Computed values

At the phonons at Γ and the response to a field (r2SCAN+rVV10) level, Mg5SeS4 (I4/m, #87) (temperature: 600, bands: hse06, carriers: electrons, doping: 19) shows a static permittivity, as AMSET was given it of 14.9 and a polar phonon's effective energy of 47 meV.
According to phonons at Γ and the response to a field (r2SCAN+rVV10), CaCo4Sn2Sb10 (P1) (temperature: 300, bands: hse06, carriers: electrons, doping: 19) has a static permittivity, as AMSET was given it of 50.9 and a polar phonon's effective energy of 18 meV.